First-principles data

Q: What does r2SCAN give for NbVO$_{5}$ (space group P4/n)?
A: The volume of the conventional unit cell is 184.4 Å³ and the number of formula units Z is 2.

Task: estimate the HSE06 result for Zr$_{2}$Ni$_{4}$ZnAl (space group P$\bar{3}$m1).
Answer: conventional cell volume 115.1 Å³ and number of formula units Z 1

Task: estimate the SCAN+rVV10 result for SrClI (space group P4/nmm).
Answer: volume of the unit cell 188.4 Å³ and number of formula units Z 2

Task: estimate the r2SCAN result for Cu$_{9}$Ag (space group Cmmm).
Answer: cell volume (20 atoms) 240.8 Å³

Task: estimate the PBEsol result for FeRu$_{3}$Al$_{8}$ (space group Immm) (remark: doubtful: it relaxed to a cell whose proportions differ from the given one's by over 8%).
Answer: volume of the unit cell (24 atoms) 322.0 Å³

Task: estimate the PBEsol result for NaAlS$_{2}$ (space group I4$_{1}$/amd).
Answer: volume of the unit cell (16 atoms) 285.7 Å³

Q: What does MACE-MPA-0 (machine-learned potential) give for Pb$_{2}$ZrTiO$_{6}$ (lead zirconate titanate 50/50) (space group Pmm2) (remark: doubtful: it relaxed to a cell whose proportions differ from the given one's by over 8%)?
A: The unit cell volume is 147.3 Å³ and the number of atoms in the cell is 10.

Task: estimate the MACE-MPA-0 (machine-learned potential) result for Cs$_{2}$MnF$_{6}$ (caesium hexafluoromanganate(IV)) (space group Fm$\bar{3}$m).
Answer: conventional cell volume 790.3 Å³ and number of atoms in the cell 36

Q: What does PET-MAD-S 1.6 (machine-learned potential) give for PtS (space group P42/mmc)?
A: The volume of the conventional unit cell (4 atoms) is 74.53 Å³.

Q: What does r2SCAN give for Ti$_{9}$Nb (space group P$\bar{6}$m2)?
A: The unit cell volume (10 atoms) is 174.1 Å³.

Task: estimate the r2SCAN result for YScGa$_{2}$N$_{4}$ (space group P4/mmm).
Answer: volume of the conventional unit cell 92.70 Å³ and number of formula units Z 1

Q: What does rigid-ion Morse (force field) give for BaSrZr$_{2}$O$_{6}$ (space group Cmcm)?
A: The cell volume (40 atoms) is 580.5 Å³.

Q: What does r2SCAN give for GdY$_{3}$RuI$_{5}$ (space group Aem2)?
A: The volume of the unit cell is 5614 Å³ and the number of atoms in the cell is 160.

Task: estimate the r²SCAN+rVV10 result for GeSiC (space group P$\bar{3}$m1).
Answer: cell volume (6 atoms) 88.64 Å³

Task: estimate the optB88-vdW result for HfTaSe$_{4}$ (space group P$\bar{3}$m1).
Answer: cell volume (Z = 2) 293.2 Å³

Q: What does HSE06 give for KBa$_{5}$Po(BO$_{3}$)$_{3}$ (space group I4/mcm)?
A: The volume of the conventional unit cell (152 atoms) is 2865 Å³.

Q: What does r2SCAN give for Zn$_{8}$Be$_{4}$Sn$_{5}$Si$_{7}$N$_{24}$ (space group P1)?
A: The volume of the unit cell is 517.9 Å³ and the number of atoms in the cell is 48.

Task: estimate the PBE result for CdBeSeTe (space group P3m1).
Answer: unit cell volume (Z = 1) 104.1 Å³

Task: estimate the PBE result for K5Na3O4 (space group P-43m).
Answer: unit-cell volume 238.2 Å³ and number of atoms in the cell 12

Q: What does PBE give for LuInGa$_{2}$O$_{6}$ (space group R3)?
A: The cell volume V (hexagonal axes, 30 atoms) is 352.9 Å³.

Task: estimate the PET-OMAD-S (machine-learned potential) result for KSr$_{2}$AsI$_{2}$ (space group P$\bar{6}$m2).
Answer: unit cell volume 220.4 Å³ and number of atoms in the cell 6

Q: What does PBEsol give for EuMg$_{2}$La (space group Fm$\bar{3}$m)?
A: The unit cell volume (Z = 4) is 481.3 Å³.

Q: What does HSE06 give for Cd$_{2}$SnSe$_{3}$S (space group Cc)?
A: The cell volume (Z = 4) is 817.0 Å³.

Q: What does r2SCAN give for Zr2Rh (space group I4/mmm)?
A: The cell volume V (Z = 2) is 115.6 Å³.